Computed values

compound & space group & method & remark & formation energy [eV per atom] \\
\hline
Tb2RuAl4Si2 & I4/mmm & r2SCAN & - & -0.7 \\
cerium monosilicide & Pnma & r2SCAN & - & -0.7 \\
GdMgAsO & P4/nmm & r2SCAN & - & -2.2 \\
C18H11ClN2S & P-1 & r²SCAN+rVV10 & - & 0.1 \\
C$_2$H$_6$N$_6$ & P2$_1$/c & r²SCAN+rVV10 & - & 0.0 \\
CdCr2Se3S & Imm2 & r2SCAN & - & -0.9 \\
CrZn & P4/nmm & RPA@r²SCAN & - & 0.1 \\
Sr$_2$Pt$_3$In$_4$ intermetallic & P$\bar{6}$2m & r2SCAN & - & -0.8 \\
Sc$_{11}$Ni$_4$Cu$_9$ intermetallic & Cmmm & r²SCAN+rVV10 & - & -0.3 \\
Mg2ZrCu & I4/mmm & RPA@r²SCAN & - & -0.1 \\
FeCo$_3$ intermetallic & P4/mmm & r2SCAN & - & -0.1 \\
scandium cobalt tin boride Sc$_2$Co$_5$SnB$_2$ & P4/mbm & r2SCAN & - & -0.4 \\
barium neptunium oxide BaNpO$_4$ & Pbcm & r²SCAN+rVV10 & - & -3.3 \\
Sc3Co3GaGe2 & P-62m & r2SCAN & - & -0.6 \\
Ca$_2$CdCuGa$_6$ intermetallic & C222 & rev-vdW-DF2 & doubtful: it includes the strain energy of another functional's geometry & -0.4 \\
Y$_2$GeI$_2$ & R$\bar{3}$m & r²SCAN+D4 & - & -1.4 \\